Simulation summary

La2SnO5 (space group C2/c); the Bethe-Salpeter equation for an X-ray absorption spectrum (on r2SCAN's bands) (remark: at one of O's 5 sites); X-ray absorption cross section at the first maximum of the oxygen K edge from the Bethe–Salpeter equation: 2.04 Mb